actinium zirconium ruthenium oxide AcZrRuO6 [P312, #149]
functional: r²SCAN
energy offset ΔE to the next same-spin valence band: 0.01 eV

KMnAs2O7 [P-1, #2]
functional: r2SCAN+U
energy offset ΔE to the next same-spin valence band: 0.84 eV

nickel platinum fluoride NiPtF6 [Fm-3m, #225]
functional: r2SCAN+U
energy offset ΔE to the next same-spin valence band: 0.00 eV

barium vanadium oxide BaV2O5 [Pmmn, #59]
functional: r2SCAN+U
energy offset ΔE to the next same-spin valence band: 0.00 eV

nickel rhenium fluoride NiReF6 [P-1, #2]
functional: r2SCAN+U+rVV10
energy offset ΔE to the next same-spin valence band: 0.01 eV

GdHoCu2O2Se2 [P4mm, #99]
functional: r²SCAN
energy offset ΔE to the next same-spin valence band: 0.00 eV